Simulation summary

- C15 HfFe2 (Fd-3m): GGA-PBEsol majority-spin plasma energy 3.0 eV, Fermi-level DOS of majority-spin electrons 0.40 per eV per atom, λ (majority spin) 0.28, electron–phonon transport coupling constant λ_tr for majority-spin carriers 0.29, spin-resolved plasma frequency (minority channel) 2.8 eV, N(E_F) for minority spin 0.33 per eV per atom
- tetragonal YFe2Si2 (I4/mmm), neutral Fe vacancy defect, Fe-rich regime: r²SCAN defect formation enthalpy ΔH_f 1.74 eV
- LiCaAlSi2 (I-4m2): r²SCAN reflectance at a wavelength of 450 nm 51 %, reflectance at a wavelength of 550 nm 48 %, reflectance at a wavelength of 633 nm 47 %, reflectance at a wavelength of 650 nm 46 %
- KBaPuO4 (I4mm): r²SCAN+U largest local spin moment inside an integration sphere 2.68 μB
- rhombohedral PbBi6O12 (R-3): r²SCAN Drude plasma energy ħΩ_p 0.93 eV, RMS Fermi velocity 1.06 ×10⁵ m/s, product of electrical resistivity ρ and carrier mean free path λ 66.6 ×10⁻¹⁶ Ω m², minimum plasma frequency 0.92 eV, ω_p,max 0.93 eV, ρλ product along the best axis 65.0 ×10⁻¹⁶ Ω m²
- wolframite-type scandium tantalate (P2/c), temperature: 300: r²SCAN lattice thermal conductivity κ_L in the c direction at 300 K from the phonon BTE with the r2SCAN functional 11.87 W/m·K
- HgCd4S5 (R3m): r²SCAN+rVV10 and r²SCAN ν of the strongest IR band 236 1/cm, infrared intensity I_IR of the strongest IR-active phonon 1076 km/mol, total infrared absorption intensity 3042 km/mol, highest longitudinal-optic (LO) polar mode frequency 299 1/cm
- Li3Ba2US6 (C2/m): r²SCAN+rVV10 distance to the convex hull 65 meV per atom, energy of cohesion 4.66 eV atom⁻¹, mass density 4.10 g/cm^3, formation energy E_f calculated with spin–orbit coupling (SOC) -1.853 eV atom⁻¹